Calculated properties

RuCu5 [Pm]
functional: r2SCAN meta-GGA
unit cell volume (6 atoms): 71.59 Å³

YPt₂Cu [I4/mmm]
functional: DFT-LDA
conventional cell volume (Z = 2): 129.1 Å³

Mg₃Ni₅Ga₂H₃ [P4/mmm]
functional: r2SCAN meta-GGA
volume of the unit cell (13 atoms): 137.2 Å³

Y₂PbTiO₆ [R32]
functional: PW91
cell volume V (hexagonal axes): 456.6 Å³
number of atoms in the cell: 30